With r2SCAN+U, we obtain for MnMoO4 in I41md a magnetic moment of 5.00 μB/formula unit.

With r2SCAN, we obtain for CaLaZn(PO4)F4 in I-4 a total magnetic moment per formula unit of 0.00 μB.

With r2SCAN+rVV10, we obtain for Bi₃Pb₅ in I4/mcm a net magnetic moment of 0.00 μB/formula unit.

With r2SCAN, we obtain for Sr5Mg4NiMn6Pt4O30 in C2/m (remark: the magnetic order is undecided) a total magnetic moment of 4.0 μB/formula unit.

Calculations on YFe2O5 in Pmmn with r2SCAN+U yield a magnetic moment of 0.00 μB per formula unit.

Calculations on Li4AuCl5 in P-31m with r2SCANh yield a total magnetic moment of 0.00 μB/formula unit.

Calculations on Ga₅Mn₂ in P4/mbm with PBEsol yield a magnetic moment of 3.99 μB/formula unit.

With HSE06, we obtain for TiCaF₆ in Fm3̄m a net magnetisation of 0.00 μB per formula unit.

With r2SCAN, we obtain for HfRu5Cu2 in Pma2 (remark: the magnetic order is undecided) a magnetic moment of 0.05 μB/formula unit.

Calculations on KIO₃ in R3 with r2SCAN yield a net magnetic moment of 0.00 μB per formula unit.

With PBEsol, we obtain for Pd2CoIn in P4/mmm (remark: another spin order may be lower) a total magnetic moment per formula unit of 1.84 μB.

With r2SCAN+rVV10, we obtain for cubic NH₄MnF₃ in P4̄3m a total magnetic moment per formula unit of 0.00 μB.

With r2SCAN, we obtain for SnAl₂BeN₄ in I4̄2m a total spin moment per formula unit of 0.00 μB.

With r2SCAN, we obtain for HgMnK₂Cl₆ in P1̄ (remark: not the ground state) a magnetic moment of 5.0 μB/formula unit.

Calculations on CuGeO₃ in Pnma with r2SCAN yield a total magnetic moment of 0.00 μB per formula unit.

Calculations on Cs4SnCl6 in R-3c with r2SCAN yield a total magnetic moment per formula unit of 0.00 μB.

Calculations on V2ZnSi3 in C2 with r2SCAN yield a magnetic moment of 0.14 μB/formula unit.

With r2SCAN+rVV10, we obtain for Mg₃TiO₈B₂ in Pmc2₁ a magnetic moment of 0.00 μB/formula unit.

Calculations on Fe6AlSb3 in P63/m with r2SCAN yield a total magnetic moment of 16.23 μB per formula unit.

With LDA+U, we obtain for PuK₂Cl₆ in C2/m a total magnetic moment of 4.00 μB per formula unit.

Calculations on LiAg2PuO4 in P2/m with r2SCAN yield a net magnetic moment of 0.00 μB/formula unit.

With r2SCAN, we obtain for Zr₂FeRbO₆ in Amm2 (remark: not the ground state) a net moment per formula unit of 5.0 μB.

Calculations on Ir₃Ta₂Hf₃ in P6₃/mcm with r2SCAN yield a total magnetic moment per formula unit of 0.00 μB.

With r2SCAN, we obtain for Ta₆ScGe in F4₁32 a net magnetisation of 0.00 μB per formula unit.

With r2SCAN+rVV10, we obtain for Co5Fe in Cmmm a net magnetisation of 11.82 μB per formula unit.

With HSE06+D3, we obtain for Na2PdS2 in Cmc21 a magnetic moment per formula unit of 0.00 μB.

Calculations on KSrNi4As4 in Cmmm with r2SCAN+rVV10 yield a magnetic moment of 0.00 μB per formula unit.

Calculations on CoB in Pnma with BEEF-vdW yield a net moment of 0.00 μB/formula unit.

With r2SCAN, we obtain for BeTcTi₂ in P4/mmm a magnetic moment of 0.00 μB/formula unit.

Calculations on Sr2CaTi3O9 in P4/mmm with r2SCAN yield a total spin moment per formula unit of 0.00 μB.

With r2SCAN, we obtain for NbVCP in P-3m1 a magnetic moment of 0.00 μB per formula unit.

With r2SCAN+rVV10, we obtain for C₆O₂N₄F₆ in P2₁/c a magnetic moment per formula unit of 0.00 μB.